Computed values

| Crystal | Space group | Functional | Result |
|---|---|---|---|
| Hf4GaSiC2 | P-6m2 | DFT (r2SCAN) | bare Drude plasma energy 4.14 eV; minimum principal-axis bare plasma energy ħω_p,min 3.43 eV; ħω of the lowest plasmon 19.49 eV; negative of the ratio of the real to the imaginary part of the permittivity at 633 nm 0.11; solar absorptance α$_s$ (opaque) 46 %; daylight transmittance of a 10 nm film 30 % |
| orthorhombic Ag1 Ge2 Pd8 | Immm | DFT (r2SCAN) | bare Drude plasma energy 4.38 eV; minimum principal-axis bare plasma energy ħω_p,min 4.14 eV; negative of the ratio of the real to the imaginary part of the permittivity at 633 nm 0.52; solar absorptance α$_s$ (opaque) 35 %; daylight transmittance of a 10 nm film 26 %; hyperbolic bandwidth 0.00 eV |
| tetragonal Cu4 Hf1 Zn8 | I4/mmm | DFT (r2SCAN) | bare Drude plasma energy 4.74 eV; minimum principal-axis bare plasma energy ħω_p,min 4.50 eV; ħω of the lowest plasmon 13.36 eV; negative of the ratio of the real to the imaginary part of the permittivity at 633 nm 0.82; solar absorptance α$_s$ (opaque) 32 %; daylight transmittance of a 10 nm film 33 % |
| orthorhombic Bi3 La2 Rh4 | Cmce | DFT (r2SCAN) | bare Drude plasma energy 2.39 eV; minimum principal-axis bare plasma energy ħω_p,min 2.15 eV; ħω of the lowest plasmon 11.63 eV; solar absorptance α$_s$ (opaque) 46 %; daylight transmittance of a 10 nm film 26 %; hyperbolic bandwidth 0.00 eV |
| Au4InP10 | R3m | DFT (r2SCAN) | bare Drude plasma energy 2.02 eV; minimum principal-axis bare plasma energy ħω_p,min 1.24 eV; solar absorptance α$_s$ (opaque) 62 %; daylight transmittance of a 10 nm film 34 %; average interband contribution to Im(ε) in the 800–2500 nm range 5.4 |
| orthorhombic Ag6 Sb1 Sn1 | Pmm2 | DFT (r2SCAN) | bare Drude plasma energy 4.76 eV; minimum principal-axis bare plasma energy ħω_p,min 4.19 eV; ħω of the lowest plasmon 10.53 eV; negative of the ratio of the real to the imaginary part of the permittivity at 633 nm 0.20; solar absorptance α$_s$ (opaque) 35 %; daylight transmittance of a 10 nm film 17 % |
| hexagonal Ge1 Si1 Sr2 Zn2 | P-6m2 | DFT (r2SCAN) | bare Drude plasma energy 1.59 eV; minimum principal-axis bare plasma energy ħω_p,min 0.80 eV; ħω of the lowest plasmon 12.01 eV; solar absorptance α$_s$ (opaque) 54 %; daylight transmittance of a 10 nm film 23 %; hyperbolic bandwidth 0.00 eV |
| CsAgCl3 | I4/mmm | r²SCAN+rVV10 | bare Drude plasma energy 2.18 eV; minimum principal-axis bare plasma energy ħω_p,min 1.71 eV; ħω of the lowest plasmon 2.17 eV; photon-energy span of the clear window above the plasmon 0.00 eV; negative of the ratio of the real to the imaginary part of the permittivity at 633 nm 0.44; solar absorptance α$_s$ (opaque) 60 % |